Calculated properties

r2SCAN meta-GGA gives Sc2HfPt3Ge3 [Amm2] a unit-cell volume (Z = 2) of 305.3 Å³.

r2SCAN0 predicts that lithium caesium sulphate [Pnma, orthorhombic] has a unit cell volume of 444.9 Å³ and a number of formula units Z of 4.

DFT (PBEsol) predicts that fcc Fe [Fm-3m] (remark: not the ground state; doubtful) has a unit cell volume of 40.11 Å³, a number of atoms in the cell of 4 and a volume per atom of 10.03 Å³.

PET-OMat-S (machine-learned potential) predicts that Ru5Si [Cmmm] has a volume of the conventional unit cell (12 atoms) of 164.2 Å³.

DFT (PBEsol) gives K2PbGeO4 [C2, monoclinic] a volume of the unit cell (Z = 2) of 281.0 Å³.

DFT (PBEsol) gives Mg3ZnO4 [P4/nmm, tetragonal] a volume of the unit cell (16 atoms) of 151.1 Å³ and a volume per atom of 9.445 Å³.

DFT (PBEsol) predicts that MgMnSn [P4/nmm, tetragonal] has a unit cell volume (Z = 2) of 112.6 Å³ and a volume per atom of 18.77 Å³.

vdW-DF2 gives BiSbTe [Pnma, orthorhombic] a volume of the unit cell of 481.2 Å³, a number of atoms in the cell of 12 and a volume per atom of 40.10 Å³.

HSE06 hybrid DFT gives Cu3PSe4 [Pmn21] a cell volume (Z = 2) of 332.8 Å³.

MACE-MPA-0+D3(BJ) (machine-learned potential) gives α-lithium iodate a volume of the unit cell (Z = 2) of 129.4 Å³.

MACE-MPA-0 (machine-learned potential) predicts that BaPbS2O8 [Pmc21, orthorhombic] has a cell volume V (Z = 2) of 357.1 Å³.

PBEsol+D3(BJ) gives BeCuP [F-43m, cubic] a unit cell volume (12 atoms) of 144.5 Å³.

B3LYP predicts that rhombohedral gallium(III) fluoride has a unit-cell volume (hexagonal axes) of 301.7 Å³ and a number of atoms in the cell of 24.

WC gives LiRhS2 [P-3m1, trigonal] a cell volume (Z = 1) of 62.26 Å³.

DFT (PBEsol) predicts that BaNiPb3 [I4mm, tetragonal] has a conventional cell volume (10 atoms) of 272.7 Å³.

HSE06 hybrid DFT gives GeSi5C2 [Pmm2] a unit cell volume of 118.5 Å³, a number of atoms in the cell of 8 and a volume per atom of 14.81 Å³.

DFT (PBEsol) predicts that Sn5OTe4 [R-3m] has a unit cell volume (hexagonal axes) of 818.9 Å³, a number of atoms in the cell of 30 and a volume per atom of 27.30 Å³.

DFT (PBEsol) gives Hg3ZnS2Se2 [Pmm2, orthorhombic] a cell volume V of 203.5 Å³, a number of atoms in the cell of 8 and a volume per atom of 25.44 Å³.

DFT (PBEsol) predicts that gold sesquioxide [Fdd2, orthorhombic] (remark: doubtful: two programs disagree under PBEsol) has a cell volume V of 524.6 Å³, a number of atoms in the cell of 40 and a volume per atom of 13.11 Å³.

r2SCAN meta-GGA gives LiAlSi2As4 [I-4] a cell volume V (Z = 2) of 345.6 Å³.

rVV10 predicts that YGa2 [P6/mmm, hexagonal] has a unit-cell volume (3 atoms) of 64.17 Å³ and a volume per atom of 21.39 Å³.

HSE06 hybrid DFT gives Zn8Sn3GeO16 [Cm] a unit cell volume (56 atoms) of 640.7 Å³.

DFT (PBEsol) gives MnCoNi4 [Pmm2, orthorhombic] a unit cell volume of 63.32 Å³, a number of atoms in the cell of 6 and a volume per atom of 10.55 Å³.

rigid-ion Morse (force field) predicts that α-quartz germanium(IV) oxide [P3221, trigonal] has a conventional cell volume of 149.6 Å³ and a number of formula units Z of 3.